HSE06 + SOC run on MgIn2Te4 (space group I-4) finished: undoped Seebeck coefficient (900 K) = -341 μV/K
r²SCAN + SOC run on half-Heusler ZrRhSb (remark: The undoped crystal's own electrons and holes change the coefficient by 10 μV/K or more up to 10¹⁸ per cm³ at 900 K, and the second set's often at heavier doping and lower temperature too. Those values hang on the gap, and on giving electrons and holes the same relaxation time. HSE06 gives these bands a gap of 1.49 eV) finished: undoped Seebeck coefficient (600 K) = 361 μV/K, undoped Seebeck coefficient (900 K) = 193 μV/K
r²SCAN + SOC run on rock-salt yttrium arsenide (space group Fm-3m) (remark: The undoped crystal's own electrons and holes change the coefficient by 10 μV/K or more up to 10²⁰ per cm³ at 300 K, up to 10²⁰ at 600 K and up to 10²¹ at 900 K, and the second set's often at heavier doping and lower temperature too. Those values, of which some even have their sign reversed, hang on the overlap, and on giving electrons and holes the same relaxation time. r2SCAN can close a real gap. HSE06 gives these bands no gap) finished: undoped Seebeck coefficient (300 K) = -10 μV/K, undoped Seebeck coefficient (600 K) = -18 μV/K, undoped Seebeck coefficient (900 K) = -23 μV/K
r²SCAN + SOC run on SrGa2Te4 (space group I422) (remark: The undoped crystal's own electrons and holes change the coefficient by 10 μV/K or more up to 10¹⁸ per cm³ at 600 K and up to 10¹⁹ at 900 K, and the second set's often at heavier doping and lower temperature too. Those values, of which some even have their sign reversed, hang on the gap, and on giving electrons and holes the same relaxation time. r2SCAN usually makes a gap too narrow. HSE06 gives these bands a gap of 0.71 eV) finished: undoped Seebeck coefficient (300 K) = -212 μV/K, undoped Seebeck coefficient (600 K) = -164 μV/K, undoped Seebeck coefficient (900 K) = -136 μV/K
HSE06 + SOC run on Au3NbTe2Se2 (space group Cmm2) finished: undoped Seebeck coefficient (900 K) = 600 μV/K
r²SCAN + SOC run on In2GaAs3 (space group I-4m2) (remark: The undoped crystal's own electrons and holes change the coefficient by 10 μV/K or more up to 10¹⁹ per cm³ at 600 K and up to 10¹⁹ at 900 K, and the second set's often at heavier doping and lower temperature too. Those values, of which some even have their sign reversed, hang on the gap, and on giving electrons and holes the same relaxation time. r2SCAN usually makes a gap too narrow. HSE06 gives these bands a gap of 0.49 eV) finished: undoped Seebeck coefficient (a, 600 K) = -140 μV/K, undoped Seebeck coefficient (a, 900 K) = -104 μV/K, undoped Seebeck coefficient (c, 900 K) = -104 μV/K
r²SCAN + SOC run on AgBi2S3Cl (space group P21/m) (remark: The undoped crystal's own electrons and holes change the coefficient by 10 μV/K or more up to 10¹⁸ per cm³ at 600 K and up to 10¹⁹ at 900 K, and the second set's often at heavier doping and lower temperature too. Those values hang on the gap, and on giving electrons and holes the same relaxation time. r2SCAN usually makes a gap too narrow. HSE06 gives these bands a gap of 1.16 eV) finished: undoped Seebeck coefficient (best conducting, 600 K) = -252 μV/K, undoped Seebeck coefficient (best conducting, 900 K) = -133 μV/K, undoped Seebeck coefficient (second, 600 K) = 280 μV/K, undoped Seebeck coefficient (second, 900 K) = 276 μV/K, undoped Seebeck coefficient (third, 600 K) = 310 μV/K, undoped Seebeck coefficient (third, 900 K) = 340 μV/K
r²SCAN + SOC run on lanthanum sulfide (La2S3) (space group Pnma) (remark: The undoped crystal's own electrons and holes change the coefficient by 10 μV/K or more up to 10¹⁸ per cm³ at 900 K, and the second set's often at heavier doping and lower temperature too. Those values hang on the gap, and on giving electrons and holes the same relaxation time. r2SCAN usually makes a gap too narrow. HSE06 gives these bands a gap of 1.68 eV) finished: undoped Seebeck coefficient (900 K) = -442 μV/K
HSE06 + SOC run on CaAs (space group P-62m) finished: undoped Seebeck coefficient (a, 300 K) = 382 μV/K, undoped Seebeck coefficient (a, 600 K) = 287 μV/K, undoped Seebeck coefficient (a, 900 K) = 270 μV/K, undoped Seebeck coefficient (c, 300 K) = -494 μV/K, undoped Seebeck coefficient (c, 600 K) = -352 μV/K, undoped Seebeck coefficient (c, 900 K) = -304 μV/K
r²SCAN + SOC run on Ag2HgGeS4 (space group Pc) (remark: The undoped crystal's own electrons and holes change the coefficient by 10 μV/K or more up to 10¹⁹ per cm³ at 900 K, and the second set's often at heavier doping and lower temperature too. Those values hang on the gap, and on giving electrons and holes the same relaxation time. r2SCAN usually makes a gap too narrow. HSE06 gives these bands a gap of 1.54 eV) finished: undoped Seebeck coefficient (600 K) = -597 μV/K, undoped Seebeck coefficient (900 K) = -408 μV/K
r²SCAN + SOC run on HfGeTe (space group P4/nmm) (remark: The undoped crystal's own electrons and holes change the coefficient by 10 μV/K or more up to 10²¹ per cm³ at 300 K, up to 10²¹ at 600 K and up to 10²¹ at 900 K, and the second set's often at heavier doping and lower temperature too. Those values, of which some even have their sign reversed, hang on the overlap, and on giving electrons and holes the same relaxation time. r2SCAN can close a real gap. HSE06 gives these bands no gap) finished: undoped Seebeck coefficient (600 K) = -5 μV/K, undoped Seebeck coefficient (900 K) = -1 μV/K
HSE06 + SOC run on AlTaS4 (space group P2/m) finished: undoped Seebeck coefficient (third, 300 K) = -221 μV/K, undoped Seebeck coefficient (third, 600 K) = 157 μV/K, undoped Seebeck coefficient (third, 900 K) = 274 μV/K